First-principles data

Calculations on rhombohedral RbBS$_2$ (R-3c, No. 167) with r2SCAN+rVV10 yield a bulk modulus B$_0$ of 19 GPa. With PET-OMat-S (machine-learned potential), we obtain for trigonal B$_4$P$_2$AsSb (P3m1, No. 156) a bulk modulus B$_0$ of 130 GPa. With DFT (r2SCAN), we obtain for orthorhombic Li$_4$CaZn$_2$ (Cmmm, No. 65) a bulk modulus B$_0$ of 23 GPa. With r2SCAN+U, we obtain for rhombohedral InAlCr$_2$O$_6$ (R3, No. 146) a bulk modulus B$_0$ of 223 GPa.